DFT results

FeLuTeO6 (P-31c) / r2SCAN+U / max. atomic-sphere spin moment m_s: 4.02 Bohr magnetons
Ga5Pt2La (Immm) / r²SCAN / first-neighbor distance r(Pt–Ga): 2.39 Å / first-neighbor distance r(La–Pt): 3.32 Å
La3RuPb (P63/mmc) / r²SCAN / mean atomic volume: 30.2 Å³/atom
UCo2P2 (P4/nmm) / LDA / N(E) within ~0.2 eV of E_F: 1.586 states/eV per atom / spin polarization near E_F: 69.19 % / largest single-site spin moment (m_max): 1.240 Bohr magnetons
Sn5MgCa (Cmmm) / r²SCAN / density of states at the Fermi energy: 0.45 per eV per atom
NbAmYb2O6 (Pc) / r²SCAN / density of states at the Fermi energy: 0.78 per eV per atom
Cr3InZn2S8 (R-3m) / r²SCAN / band center ε_3d − E_VBM of occupied Cr states: -1.91 eV / electron occupation of the 3p subshell per sulfur atom: 4.8 / band center ε_3p − E_VBM of occupied S states: -2.62 eV
V2Nb4Si5 (Ibam), neutral v_Nb center, 8j site at (0.25, 0.44, 0), Nb-rich conditions / r²SCAN / formation energy before relaxation: 3.11 eV / change in total magnetic moment: 0.0 Bohr magnetons
VBiO3 (P21/c) / HSE06 / calculated direct gap E_g^dir: 2.75 eV / calculated E_g (with SOC): 2.40 eV
vanadium pentafluoride (Pnma) / r2SCAN+rVV10 / specific heat c_v at 298 K: 0.794 J/g·K
Ni3SiB (C2/m) / r²SCAN (remark: metallic, and in good metals electrons carry most of the heat) / ratio of bulk to shear moduli (K/G): 2.93 / longitudinal sound velocity: 6.53 km/s / shear sound velocity: 3.16 km/s / mean sound velocity v_m: 3.55 km/s / θ_Debye: 494 K / amorphous limit of the lattice thermal conductivity: 1.6 W/m-K
ordered W0.5Mo0.5SSe (Pmc21), sheet, 1-layer slab / rev-vdW-DF2 / cleavage energy: 0.35 J/m^2